Simulation summary

Task: estimate the r2SCAN + spin-orbit coupling result for AlF8HgLi2 (Cmmm).
Answer: orbital moments (spins along a, Hg) 0.031 μB and orbital moments (spins along c, Hg) 0.125 μB

Q: What does r2SCAN give for ZrS2 (zirconium disulfide) (Fd-3m) (at 300 K)?
A: The median free path (heat carriers) is 56 nm, the median speed (heat carriers) is 2.7 km/s and the median lifetime (heat carriers) is 18 ps.

Q: What does r2SCAN+rVV10 give for La3YBi4 (Cmmm)?
A: The sunlight absorbed by an opaque piece is 59 %, the daylight through a 10 nm film is 34 %, the width of hyperbolic range is 0.00 eV and the mean interband ε2 from 800 to 2500 nm is 11.

Q: What does r2SCAN give for CuInScZn (F-43m)?
A: The absorption of a small sphere in water (400 to 700 nm) is 13 μm²/μm³ and the absorption of a small sphere in water (700 to 1350 nm) is 6.6 μm²/μm³.

Q: What does HSE06 give for the (110) weberite-type O7TaY3 surface (C2221) (O termination above O, O and O, from the bulk band edges)?
A: The surface ionization energy is 7.83 eV.

Q: What does DD-RSH-CAM give for phosphorus on the selenium site in AgIn2PSe2 (I-4m2)?
A: The transition level above valence band (+1/0) is 0.11 eV, the transition level below conduction band (+1/0) is 0.99 eV, the transition level above valence band (0/-1) is 0.80 eV and the transition level below conduction band (0/-1) is 0.30 eV.

Q: What does r2SCAN+rVV10 give for PrRb2Se4Sm (P2/m)?
A: The distance to the next valence band is 0.00 eV.

Q: What does r2SCAN+U give for a neutral O vacancy in MnTe2O5 (Pbcn) (site 8d at 0.19 0.21 0.19, O-rich)?
A: The formation energy is 3.02 eV.